When Cd$_2$SnP$_2$Se (I-4m2, tetragonal) is calculated with r2SCAN, the net magnetic moment μ is 0.00 μB per atom.
We ran r2SCAN on Sc4Ga2O (I4/mmm) and found that its net magnetic moment μ is 0.00 μB per atom.
We ran RPBE on Y2C electride (R-3m) and found that its net magnetic moment μ is 0.14 μB per atom.
We ran vdW-DF-cx on V$_2$MoS$_2$Se$_4$ (P3m1, trigonal) and found that its net magnetic moment μ is 0.20 μB per atom.
When La6CuSb2 (P-62m) is calculated with r2SCAN+rVV10, the net magnetic moment μ is 0.31 μB per atom.
We ran r2SCAN+rVV10 on Eu$_2$Y (I4/mmm, tetragonal) and found that its net magnetic moment μ is 0.00 μB per atom.
When NaCuNpCl6 (P-31c) is calculated with r2SCAN+U+rVV10, the net magnetic moment μ is 0.33 μB per atom.
We ran r2SCAN on Ti$_5$Co (Cmcm, orthorhombic) and found that its net magnetic moment μ is 0.00 μB per atom.
When ScCo$_2$RuB (P4/mmm, tetragonal) is calculated with r2SCAN, the net magnetic moment μ is 0.38 μB per atom.
We ran r2SCAN on the (110) surface of TaMn (Pm-3m) (6.4 Å film) and found that its net magnetic moment μ is 0.63 μB per atom.
When Ca$_2$CuO$_2$F$_2$ (I4/mmm, tetragonal) is calculated with r2SCAN+U, the net magnetic moment μ is 0.00 μB per atom.
When C14 TiZn$_2$ is calculated with r2SCAN, the net magnetic moment μ is 0.46 μB per atom.